## GaBF4 [Pnma, orthorhombic], electron transport
r²SCAN + SOC results
absolute Seebeck coefficient S(T = 300 K) at doping level N = 1e+18 cm⁻³: -541 μV K⁻¹
absolute Seebeck coefficient S(T = 300 K) at doping level N = 1e+19 cm⁻³: -344 μV K⁻¹
absolute Seebeck coefficient S(T = 300 K) at doping level N = 1e+20 cm⁻³: -160 μV K⁻¹
absolute Seebeck coefficient S(T = 300 K) at doping level N = 1e+21 cm⁻³: -52 μV K⁻¹

## PaAgSbN [P4/nmm]
DFT-r2SCAN results
imaginary part of the interband dielectric function at 0.5 eV: 8.9
imaginary part of the interband dielectric function at 0.75 eV: 7.3
imaginary part of the interband dielectric function at 1 eV: 15
imaginary part of the interband dielectric function at 1.25 eV: 24
imaginary part of the interband dielectric function at 1.5 eV: 24
imaginary part of the interband dielectric function at 2 eV: 24

## Ta2C(01-11) on a BP(110) substrate
r²SCAN+rVV10 with HSE06 band edges results
remark: this method failed a lab check: a barrier's change between two metals on one substrate
n-type barrier height: 1.28 eV
p-type barrier height: 0.667 eV

## Ti5Al3 [I4/mcm, tetragonal], in the Zr5Al3 lattice
GAM results
electron spin polarization in an energy window around E_F: -2.67 %
largest on-site spin moment: 0.423 μB

## Zr11Rh4B25 [P-3m1, trigonal]
DFT-r2SCAN results
K_0: 240 GPa

## Pd6Ag2Au [Fmmm, orthorhombic]
DFT-r2SCAN results
R(450 nm): 56 %
R(550 nm): 63 %
R(633 nm): 66 %
R(650 nm): 66 %

## Ca2Au5Ge3 [Ibam, orthorhombic]
DFT-r2SCAN results
mean Bader atomic volume of calcium: 14.4 Å^3
mean Bader atomic volume of gold: 24.7 Å^3
mean Bader atomic volume of germanium: 18.0 Å^3

## Ba3PbO4 [Amm2, orthorhombic]
WC results
remark: doubtful: it includes the strain energy of another functional's geometry
formation energy per atom: -2.25 eV per atom

## Nd2Mn4Ir13 [R3m]
DFT-r2SCAN results
volume: 15.9 Å^3/atom

## Cu3Ni4NbO12 [Im-3, cubic]
r²SCAN+U results
volume: 9.1 Å^3/atom

## Sr2GaNbO6 [I4/m, tetragonal], valence-band holes
r²SCAN + SOC results
maximum PF/τ at 300 K: 30 ×10¹⁰ W/(m K² s)
maximum PF/τ at 600 K: 60 ×10¹⁰ W/(m K² s)
maximum PF/τ at 900 K: 75 ×10¹⁰ W/(m K² s)

## Y2IrAu [P4/mmm, tetragonal]
DFT-r2SCAN results
Y-4d N(E_F) per eV per Y atom: 0.47
Ir-5d N(E_F) per eV per Ir atom: 0.58
Au-5d N(E_F) per eV per Au atom: 0.079

## Pd7InBi2Sb2 [C2/m, monoclinic]
DFT-r2SCAN results
size of the Sb NMR quadrupolar coupling C_Q: 216 MHz
highest zero-field quadrupole resonance frequency of the Sb nuclei: 64.7 MHz

## Zr2PdAl3 [R-3m, rhombohedral]
DFT-PBEsol results
volume: 17.0 Å^3/atom

## manganese(II) bromide [P-3m1, trigonal]
r²SCAN+U+rVV10 results
remark: in its own antiferromagnetic order
magnetic moment per atom: 0.00 μB/atom

## Cd7P10 [Fdd2, orthorhombic]
r²SCAN+rVV10 results
magnetic moment per atom: 0.00 μB/atom

## Ca2TiIr3Ge4 [P-4m2]
DFT-r2SCAN results
volume: 18.4 Å^3/atom

## Zn4Te3Se [P-43m], Zn vacancy, in the growth that favours it most
r²SCAN+rVV10 with HSE06 band edges results
formation energy at the VBM for charge state +3: 2.47 eV
formation energy at the VBM for charge state +2: 2.08 eV
formation energy at the VBM for charge state +1: 2.07 eV
formation energy at the VBM for charge state -1: 2.07 eV
formation energy at the VBM for charge state -2: 2.73 eV

## Ac6CdGe2S14 [P3]
r²SCAN+rVV10 results
ΔE_hull: 0.0 meV atom⁻¹
cohesive energy per atom: 5.21 eV per atom
ρ: 5.84 g cm⁻³
ΔH_f (incl. SOC): -1.920 eV per atom

## Mg6Rh5Au [Cmmm, orthorhombic]
DFT-r2SCAN results
width of the energy range where the principal components of Re ε differ in sign: 0.00 eV
avg. Im ε_inter for λ from 800 to 2500 nm: 27

## Ti2C [Fd-3m]
the RPA on the bulk modulus (on r²SCAN's orbitals) results
B_0 (RPA): 149 GPa

## GeSbS [Pnna]
HSE06+D3 results
formation energy per atom: -0.17 eV per atom

## K3BAs2 [C2/c, monoclinic]
rev-vdW-DF2 results
formation energy per atom: -0.39 eV per atom

## Cs5LiAs2 [P63/mmc, hexagonal]
r²SCAN+rVV10 results
ΔE_hull: 10 meV atom⁻¹
cohesive energy per atom: 1.98 eV per atom
ρ: 4.01 g cm⁻³

## P31c Si3N4(10-10) on P-4m2 Si3Ge(112) [diamond structure (110)]
r²SCAN+rVV10 with HSE06 band edges results
hole barrier from Si3N4 into Si3Ge: -1.71 eV
electron barrier from Si3Ge into Si3N4: 3.61 eV

## Mg2CdN2 [C2/m, monoclinic]
DFT-r2SCAN results
lowest zone-center optical phonon frequency (negative if imaginary): 64.59 cm^-1

## Rb2KBr3 [P-3m1, trigonal]
HSE06+BSE results
exciton binding energy (lowest direct state): 0.927 eV
excitation energy of the lowest-lying bright excitonic state: 4.499 eV
n at 589 nm including e–h interaction: 1.780

## Sm4N2S3 [C2/m], at 300 K
DFT-r2SCAN results
percentage ratio of third-order to harmonic forces under classical thermal sampling: 15
percentage of the inverse lifetime of heat-carrying phonons due to four-phonon collisions: 7
wave-like tunneling share of κ_L in percent: 1

## Sr3Au2 [R-3, rhombohedral]
DFT-r2SCAN results
absorption cross section per unit volume of a small sphere in water from 400 to 700 nm: 59 μm²/μm³
absorption cross section per unit volume of a small sphere in water from 700 to 1350 nm: 6.1 μm²/μm³

## CaCdZn2Te4 [R3m]
DFT-PBEsol results
remark: doubtful
average high-frequency dielectric constant: 7.868
n_avg (long-wavelength limit, mean over directions): 2.805

## Sc3Cu4Ge2Si2 [Immm, orthorhombic]
DFT-r2SCAN results
colour parameter L*: 76
CIELAB a* (+ red, − green): 1
CIELAB b* (+ yellow, − blue): 1
chroma in the CIE L*a*b* colour space: 1

## ScInPo2 [P-3m1, trigonal]
WC results
volume: 32.4 Å^3/atom